With r2SCAN+U, we obtain for the (1 0 0) facet of BaSm2CoO5 (barium samarium cobalt oxide) [Immm] (terminated by BaSm2CoO5 over BaSm2CoO5, from the bulk band edges) (remark: 4f levels left out) a surface ionization potential of 3.52 eV.
Calculations on KTl(SeH)2 [I4/m] with r2SCAN shifted to the HSE06 gap yield a calculated offset of the absorption onset above the band gap of 0.38 eV, a direct absorption onset at α = 10 μm⁻¹ of 3.35 eV, a direct optical absorption coefficient α at λ = 589 nm of 0.00 per μm and an ideal solar cell efficiency η (thickness L = 0.5 μm, direct absorption) of 6.9 %.